| Crystal | Symmetry | Theory | Remark | Result |
|---|---|---|---|---|
| LaYZn2As2O2 | P4mm | r2SCAN+SOC | The undoped crystal's own electrons and holes change the coefficient by 10 μV/K or more up to 10¹⁸ per cm³ at 900 K, and the second set's often at heavier doping and lower temperature too. Those values hang on the gap, and on giving electrons and holes the same relaxation time. r2SCAN usually makes a gap too narrow. HSE06 gives these bands a gap of 1.49 eV | thermoelectric power of the undoped crystal at 600 K with density-of-states scattering -730 μV K⁻¹; thermoelectric power of the undoped crystal at 900 K with density-of-states scattering -509 μV K⁻¹ |
| Tl3Bi2PuS6 | C2/m | r2SCAN+rVV10 | - | electron effective mass mn* (density of states) 0.42 m_0; conduction-band effective DOS at room temperature 6.8e+18 per cm³; energy separation to the next conduction band of the same spin 0.31 eV; hole density-of-states effective mass 19 m_0; 300 K effective density of valence-band states NV 2.1e+21 per cm³; splitting between the top valence band and the next same-spin band 0.16 eV |